| crystal | symmetry | functional | remark | result |
|---|---|---|---|---|
| MgZnPtO4 | Imma | r2SCAN+SOC | - | undoped Seebeck coefficient at 900 K -511 μV K⁻¹ |
| monoclinic silicon monotelluride (SiTe) | Cm, monoclinic | HSE06+SOC | - | undoped Seebeck coefficient at 600 K -215 μV K⁻¹; undoped Seebeck coefficient at 900 K -164 μV K⁻¹ |
| alpha-cesium tin tribromide | - | r2SCAN+SOC | The undoped crystal's own electrons and holes change the coefficient by 10 μV/K or more up to 10¹⁸ per cm³ at 600 K and up to 10¹⁸ at 900 K, and the second set's often at heavier doping and lower temperature too. Those values hang on the gap, and on giving electrons and holes the same relaxation time. r2SCAN usually makes a gap too narrow. HSE06 gives these bands a gap of 0.34 eV | undoped Seebeck coefficient at room temperature 116 μV K⁻¹; undoped Seebeck coefficient at 600 K 103 μV K⁻¹; undoped Seebeck coefficient at 900 K 81 μV K⁻¹ |
| tetragonal Ca₄Sb₂S | I4̄2d, tetragonal | r2SCAN+SOC | - | undoped Seebeck coefficient at 900 K 409 μV K⁻¹ |
| monoclinic niobium sesquioxide (Nb₂O₃) | C2/c, monoclinic | r2SCAN+SOC | The undoped crystal's own electrons and holes change the coefficient by 10 μV/K or more up to 10²¹ per cm³ at 300 K, up to 10²¹ at 600 K and up to 10²¹ at 900 K, and the second set's often at heavier doping and lower temperature too. Those values, of which some even have their sign reversed, hang on the overlap, and on giving electrons and holes the same relaxation time. r2SCAN can close a real gap. HSE06 gives these bands no gap | undoped Seebeck coefficient at room temperature 2 μV K⁻¹; undoped Seebeck coefficient at 600 K 0 μV K⁻¹; undoped Seebeck coefficient at 900 K -1 μV K⁻¹ |
| orthorhombic Bi₃ScO₇ | C222₁, orthorhombic | r2SCAN+SOC | The undoped crystal's own electrons and holes change the coefficient by 10 μV/K or more up to 10²⁰ per cm³ at 300 K, up to 10²¹ at 600 K and up to 10²¹ at 900 K, and the second set's often at heavier doping and lower temperature too. Those values, of which some even have their sign reversed, hang on the overlap, and on giving electrons and holes the same relaxation time. r2SCAN can close a real gap. HSE06 gives these bands a gap of 0.12 eV | Seebeck tensor component Saa at room temperature without doping -109 μV K⁻¹; Seebeck tensor component Saa at 600 K without doping -86 μV K⁻¹; Seebeck tensor component Saa at 900 K without doping -62 μV K⁻¹; thermoelectric power of the undoped crystal parallel to the b axis at room temperature 6 μV K⁻¹; thermoelectric power of the undoped crystal parallel to the b axis at 600 K 34 μV K⁻¹; thermoelectric power of the undoped crystal parallel to the b axis at 900 K 30 μV K⁻¹ |
| rhombohedral MgHgSeS | R3m, rhombohedral | HSE06+SOC | - | undoped Seebeck coefficient at 600 K -617 μV K⁻¹; undoped Seebeck coefficient at 900 K -434 μV K⁻¹ |
| hexagonal trisodium arsenide (Na₃As) | P6₃/mmc, hexagonal | HSE06+SOC | - | undoped Seebeck coefficient at 600 K -483 μV K⁻¹; undoped Seebeck coefficient at 900 K -316 μV K⁻¹ |
| ZnIn2TeSe3 | P1 | r2SCAN+SOC | - | undoped Seebeck coefficient at 600 K -532 μV K⁻¹; undoped Seebeck coefficient at 900 K -384 μV K⁻¹ |
| monoclinic PdV₂O₆ | C2/c, monoclinic | r2SCAN+SOC | The undoped crystal's own electrons and holes change the coefficient by 10 μV/K or more up to 10¹⁸ per cm³ at 600 K and up to 10¹⁹ at 900 K, and the second set's often at heavier doping and lower temperature too. Those values hang on the gap, and on giving electrons and holes the same relaxation time. r2SCAN usually makes a gap too narrow. HSE06 gives these bands a gap of 1.99 eV | undoped Seebeck coefficient at 600 K 214 μV K⁻¹; undoped Seebeck coefficient at 900 K 196 μV K⁻¹ |
| orthorhombic Sr₃In₂P₄ | Pnnm, orthorhombic | r2SCAN+SOC | The undoped crystal's own electrons and holes change the coefficient by 10 μV/K or more up to 10¹⁸ per cm³ at 900 K, and the second set's often at heavier doping and lower temperature too. Those values hang on the gap, and on giving electrons and holes the same relaxation time. r2SCAN usually makes a gap too narrow. HSE06 gives these bands a gap of 1.33 eV | undoped Seebeck coefficient at 600 K -302 μV K⁻¹; undoped Seebeck coefficient at 900 K -222 μV K⁻¹ |
| tetragonal AgZn₂GaSe₄ | I4̄2m, tetragonal | r2SCAN+SOC | - | undoped Seebeck coefficient at 900 K -519 μV K⁻¹ |
| rhombohedral Ag₃SF | R3, rhombohedral | r2SCAN+SOC | The undoped crystal's own electrons and holes change the coefficient by 10 μV/K or more up to 10¹⁸ per cm³ at 600 K and up to 10¹⁹ at 900 K, and the second set's often at heavier doping and lower temperature too. Those values, of which some even have their sign reversed, hang on the gap, and on giving electrons and holes the same relaxation time. r2SCAN usually makes a gap too narrow. HSE06 gives these bands a gap of 1.43 eV | Seebeck tensor component Saa at 600 K without doping -368 μV K⁻¹; Seebeck tensor component Saa at 900 K without doping -256 μV K⁻¹; intrinsic Seebeck coefficient along the c axis at 600 K -248 μV K⁻¹; intrinsic Seebeck coefficient along the c axis at 900 K -164 μV K⁻¹ |